Computed values

When Ca4GaP in P4/mmm is calculated with r²SCAN, the Im ε_inter at ħω = 3 eV is 7.0 and the Im ε_inter at ħω = 5 eV is 5.1.
We ran r²SCAN on Ba2CuAl4Si3 in P-4m2 and found that its Im ε_inter at ħω = 3 eV is 16 and its Im ε_inter at ħω = 5 eV is 7.3.
We ran r²SCAN on Pd₅Ag₂Au₅ intermetallic in C2/m and found that its Im ε_inter at ħω = 0.5 eV is 30, its Im ε_inter at ħω = 0.75 eV is 23, its Im ε_inter at ħω = 1 eV is 27, its Im ε_inter at ħω = 1.25 eV is 24, its Im ε_inter at ħω = 1.5 eV is 20 and its Im ε_inter at ħω = 2 eV is 15.
We ran r²SCAN on Sc₃Ir₂Zn intermetallic in P4/mmm and found that its Im ε_inter at ħω = 0.5 eV is 50, its Im ε_inter at ħω = 0.75 eV is 44, its Im ε_inter at ħω = 1 eV is 48, its Im ε_inter at ħω = 1.25 eV is 37, its Im ε_inter at ħω = 1.5 eV is 26 and its Im ε_inter at ħω = 2 eV is 14.
When NbIrAl₂ intermetallic in P4/mmm is calculated with r²SCAN, the Im ε_inter at ħω = 3 eV is 15 and the Im ε_inter at ħω = 5 eV is 6.9.
When the titanium aluminum arsenide Ti₆AlAs₂ in P6̄2m is calculated with r²SCAN, the Im ε_inter at ħω = 3 eV is 15 and the Im ε_inter at ħω = 5 eV is 7.1.
When Hf3N2 in P-3m1 is calculated with r²SCAN, the Im ε_inter at ħω = 3 eV is 9.6 and the Im ε_inter at ħω = 5 eV is 4.8.
When WCrIr₆ intermetallic in P4/mmm is calculated with r²SCAN, the Im ε_inter at ħω = 0.5 eV is 89, the Im ε_inter at ħω = 0.75 eV is 54, the Im ε_inter at ħω = 1 eV is 41, the Im ε_inter at ħω = 1.25 eV is 42, the Im ε_inter at ħω = 1.5 eV is 34 and the Im ε_inter at ħω = 2 eV is 39.
We ran r²SCAN on LaMgCu2Zn2 in P-3m1 and found that its Im ε_inter at ħω = 0.5 eV is 78, its Im ε_inter at ħω = 0.75 eV is 59, its Im ε_inter at ħω = 1 eV is 43, its Im ε_inter at ħω = 1.25 eV is 27, its Im ε_inter at ħω = 1.5 eV is 22 and its Im ε_inter at ħω = 2 eV is 12.
We ran r²SCAN on the zirconium nitride Zr₄N₅ in C2/m and found that its Im ε_inter at ħω = 3 eV is 5.7 and its Im ε_inter at ħω = 5 eV is 6.7.
When Sn3AsSe2 in C2/c is calculated with r2SCAN+rVV10, the Im ε_inter at ħω = 0.5 eV is 45, the Im ε_inter at ħω = 0.75 eV is 19, the Im ε_inter at ħω = 1 eV is 6.7, the Im ε_inter at ħω = 1.25 eV is 12, the Im ε_inter at ħω = 1.5 eV is 24 and the Im ε_inter at ħω = 2 eV is 53.
When Sr3Au2Zn9 in Immm is calculated with r²SCAN, the Im ε_inter at ħω = 0.5 eV is 118, the Im ε_inter at ħω = 0.75 eV is 64, the Im ε_inter at ħω = 1 eV is 41, the Im ε_inter at ħω = 1.25 eV is 30, the Im ε_inter at ħω = 1.5 eV is 24 and the Im ε_inter at ħω = 2 eV is 14.
When LiGe in I41/a is calculated with r²SCAN, the Im ε_inter at ħω = 3 eV is 17 and the Im ε_inter at ħω = 5 eV is 8.8.
When the yttrium aluminum germanide Y₂AlGe₂ in Immm is calculated with r²SCAN, the Im ε_inter at ħω = 3 eV is 15 and the Im ε_inter at ħω = 5 eV is 9.9.
We ran r²SCAN on TiNiCu intermetallic in Pnma and found that its Im ε_inter at ħω = 3 eV is 25 and its Im ε_inter at ħω = 5 eV is 9.4.
When SnCr₄GeN₂ in P6̄m2 is calculated with r²SCAN, the Im ε_inter at ħω = 3 eV is 17 and the Im ε_inter at ħω = 5 eV is 9.3.
When Ca3Pd2Zn3 in Cmcm is calculated with r²SCAN, the Im ε_inter at ħω = 0.5 eV is 107, the Im ε_inter at ħω = 0.75 eV is 55, the Im ε_inter at ħω = 1 eV is 35, the Im ε_inter at ħω = 1.25 eV is 23, the Im ε_inter at ħω = 1.5 eV is 17 and the Im ε_inter at ħω = 2 eV is 13.
We ran r²SCAN on the scandium titanium arsenide Sc₅TiAs₆ in C2/m and found that its Im ε_inter at ħω = 0.5 eV is 10, its Im ε_inter at ħω = 0.75 eV is 10, its Im ε_inter at ħω = 1 eV is 11, its Im ε_inter at ħω = 1.25 eV is 12, its Im ε_inter at ħω = 1.5 eV is 12 and its Im ε_inter at ħω = 2 eV is 15.
When LaCo intermetallic in R3̄m is calculated with r2SCAN+rVV10, the Im ε_inter at ħω = 3 eV is 15 and the Im ε_inter at ħω = 5 eV is 5.6.
When Ni₂PdCu intermetallic in P4/mmm is calculated with r²SCAN, the Im ε_inter at ħω = 3 eV is 11 and the Im ε_inter at ħω = 5 eV is 5.1.
When Sc₅PdPt₂ intermetallic in Pbam is calculated with r²SCAN, the Im ε_inter at ħω = 3 eV is 9.8 and the Im ε_inter at ħω = 5 eV is 9.3.
We ran r²SCAN on Mg₂ZrZn intermetallic in P4mm and found that its Im ε_inter at ħω = 0.5 eV is 42, its Im ε_inter at ħω = 0.75 eV is 37, its Im ε_inter at ħω = 1 eV is 37, its Im ε_inter at ħω = 1.25 eV is 33, its Im ε_inter at ħω = 1.5 eV is 26 and its Im ε_inter at ħω = 2 eV is 26.
We ran r²SCAN on Pt₃CuBe₂ intermetallic in P4/mmm and found that its Im ε_inter at ħω = 0.5 eV is 32, its Im ε_inter at ħω = 0.75 eV is 28, its Im ε_inter at ħω = 1 eV is 26, its Im ε_inter at ħω = 1.25 eV is 23, its Im ε_inter at ħω = 1.5 eV is 21 and its Im ε_inter at ħω = 2 eV is 20.
When Y₂Au₈Ga intermetallic in Immm is calculated with r²SCAN, the Im ε_inter at ħω = 0.5 eV is 52, the Im ε_inter at ħω = 0.75 eV is 41, the Im ε_inter at ħω = 1 eV is 41, the Im ε_inter at ħω = 1.25 eV is 38, the Im ε_inter at ħω = 1.5 eV is 26 and the Im ε_inter at ħω = 2 eV is 18.